PtIrBr7 [C2/m] was studied in r2SCAN+rVV10, where its D_calc equals 6.48 g/cm3 and its energy above the lowest-energy combination of other phases equals 5 meV per atom.
Zr5CuSn3 [P6_3/mcm, No. 193] was studied in r2SCAN, where its D_calc equals 7.65 g/cm3, its energy above the lowest-energy combination of other phases equals -16 meV per atom, its energy of cohesion equals 5.28 eV atom⁻¹ and its total DOS at the Fermi energy equals 0.75 per eV per atom.